{"compound": "indium gallium phosphide (InGaP₂)", "space_group": "No. 160", "system": "at the lattice parameters of InGaAs₂", "method": "PET-OMat-S (machine-learned potential)", "frequency of the lowest Γ-point optical mode (negative values denote imaginary frequencies) [1/cm]": 50.99}
{"compound": "scandium zinc germanide (Sc₂Zn₃Ge)", "space_group": "No. 166", "method": "MACE-MPA-0 (machine-learned potential)", "frequency of the lowest Γ-point optical mode (negative values denote imaginary frequencies) [1/cm]": 83.68}
{"compound": "Ti₃Cu intermetallic", "space_group": "No. 223", "method": "EAM (force field)", "frequency of the lowest Γ-point optical mode (negative values denote imaginary frequencies) [1/cm]": 67.92}
{"compound": "zirconium aluminum carbide (Zr₂AlC)", "space_group": "No. 160", "system": "at the lattice parameters of Ti₂AlC", "method": "SevenNet-0 (machine-learned potential)", "frequency of the lowest Γ-point optical mode (negative values denote imaginary frequencies) [1/cm]": 157.5}
{"compound": "lanthanum nickel ruthenium silicide (LaNiRuSi₂)", "space_group": "No. 119", "system": "at the lattice parameters of LaNiRuGe₂", "method": "r²SCAN", "frequency of the lowest Γ-point optical mode (negative values denote imaginary frequencies) [1/cm]": 117.6, "300 K lattice-scattering resistivity in the basal plane [μΩ cm]": 35.90, "ρ_c (phonon-limited, 300 K) [μΩ cm]": 18.69, "electron-phonon coupling parameter": 0.361, "electron mean free path at 300 K [nm]": 5.696}
{"compound": "magnesium silver chloride (MgAgCl₃)", "space_group": "No. 148", "system": "+3% (0001) biaxial strain", "method": "r2SCAN+D3(BJ)-ATM", "remark": "doubtful: the cell's symmetry or starting geometry may have kept it from a lower structure", "frequency of the lowest Γ-point optical mode (negative values denote imaginary frequencies) [1/cm]": 13.49, "mean high-frequency relative permittivity": 3.286}
{"compound": "Hf₃RuCN₃", "space_group": "No. 221", "method": "PBEsol", "frequency of the lowest Γ-point optical mode (negative values denote imaginary frequencies) [1/cm]": -121.0}
{"compound": "cobalt aluminum silicide (Co₂AlSi)", "space_group": "No. 123", "method": "GAM", "frequency of the lowest Γ-point optical mode (negative values denote imaginary frequencies) [1/cm]": 193.4}